| Crystal | Symmetry | Functional | Result |
|---|---|---|---|
| SnInAu | P42/mmc | MS-B86bl | cell volume V (6 atoms) 145.5 Å³ |
| ZnSc2GeO6 | P4/mmm | MACE-MPA-0 (machine-learned potential) | cell volume V 107.9 Å³; number of atoms in the cell 10; volume per atom 10.79 Å³ |
| Ir3Sc2Si2 | Pbam | r²SCAN | cell volume V 219.1 Å³; number of formula units Z 2 |
| GaMn3 | Pm-3n | GGA-PBEsol | cell volume V 88.69 Å³; number of atoms in the cell 8 |
| Cu3Fe3C2 | R32 | PET-OMat-S (machine-learned potential) | cell volume V (hexagonal axes, Z = 3) 248.7 Å³ |
| Cu3K2FrP2 | R-3m | r²SCAN+rVV10 | cell volume V (hexagonal axes, Z = 3) 585.8 Å³ |
| KGeAs | R3m | SG4 | cell volume V (hexagonal axes) 240.9 Å³; number of atoms in the cell 9 |
| Mg6SbAs3 | R-3m | GGA-PBEsol | cell volume V (hexagonal axes) 737.7 Å³; number of formula units Z 3; volume per atom 24.59 Å³ |